First-principles data

According to r2SCAN, Ba2PdO3 (Immm) has a magnetic moment of 0.00 μB/formula unit. At the r2SCAN level, tetragonal F6 K1 Li1 Zr1 (P4/nmm) shows a magnetic moment of 0.00 μB/formula unit. According to r2SCAN+U, AlMoO3 (P63/mmc) has a magnetic moment of 0.00 μB/formula unit. According to r2SCAN, Cd2NiTa2O8 (C2/c) (remark: another spin order may be lower) has a magnetic moment of 2.00 μB/formula unit. At the r2SCAN level, orthorhombic Cu1 Mn1 S4 V1 (Imma) shows a magnetic moment of 5.00 μB/formula unit. At the r2SCAN+U level, melilite-type Eu2MnSi2O7 shows a magnetic moment of 9.0 μB/formula unit. According to r2SCAN, rhombohedral Ba1 Cu1 F6 (R-3m) has a magnetic moment of 1.00 μB/formula unit. According to r2SCAN+U+rVV10, monoclinic Cl8 Fe2 K1 Ni1 (C2/m) has a magnetic moment of 7.00 μB/formula unit. At the HSEsol level, tetragonal Cr1 Ru4 Ti3 (P4/mmm) (remark: other calculations of this phase find no net moment) shows a magnetic moment of 2.49 μB/formula unit. At the r2SCAN level, orthorhombic I1 La1 Se1 (Pmmn) shows a magnetic moment of 0.00 μB/formula unit. According to r2SCAN, rhombohedral Na1 Pb6 S7 (R-3) has a magnetic moment of 0.00 μB/formula unit. At the optB88-vdW level, trigonal Bi2 S3 (P-3m1) shows a magnetic moment of 0.00 μB/formula unit. According to PBE, tetragonal Fe3 Mn1 Si4 Y4 (P-4m2) (remark: another spin order may be lower) has a magnetic moment of 2.86 μB/formula unit. At the PBE level, ThV2Ge2C (P4/mmm) shows a magnetic moment of 0.00 μB/formula unit. At the r2SCAN level, cubic Ir1 Mo1 Ta2 (Fm-3m) shows a magnetic moment of 0.00 μB/formula unit. At the BLYP level, tetragonal Co6 Mg1 Ta1 (P4/mmm) (remark: another spin order may be lower) shows a magnetic moment of 6.43 μB/formula unit. At the LDA level, orthorhombic Co4 Pd3 (Immm) (remark: another spin order may be lower) shows a magnetic moment of 7.70 μB/formula unit. According to HSE06, rhombohedral Co4 Cr3 Zn1 (R-3m) (remark: doubtful: the cell isn't fully relaxed; another spin order may be lower) has a magnetic moment of 18.43 μB/formula unit. At the vdW-DF-cx level, orthorhombic B2 Ir1 Mn2 (Cmmm) (remark: other calculations of this phase find no net moment) shows a magnetic moment of 5.19 μB/formula unit. At the WC+SOC level, cubic BaFeO3 (Pm-3m) shows a magnetic moment of 3.47 μB/formula unit. According to r2SCAN, monoclinic C3 Ga1 Ge3 N1 (Pm) has a magnetic moment of 0.00 μB/formula unit. At the r2SCAN+rVV10 level, monoclinic La2 O7 Sn2 (P21/c) shows a magnetic moment of 0.00 μB/formula unit. At the vdW-DF-cx level, hexagonal Nb1 S2 Sb1 (P-6m2) shows a magnetic moment of 0.00 μB/formula unit. According to PBEsol, tetragonal Ag2 Cu2 O3 (I41/amd) (remark: doubtful; other calculations of this phase find no net moment) has a magnetic moment of 0.52 μB/formula unit.